{"compound": "TiSn2O6", "space_group": "P42/mnm", "method": "r2SCAN meta-GGA", "heat of formation [eV per atom]": -2.32}
{"compound": "Ru₃Ni₃Ge₂Si₂", "space_group": "Cm", "method": "PET-OMat-S (machine-learned potential)", "heat of formation [eV per atom]": -0.25}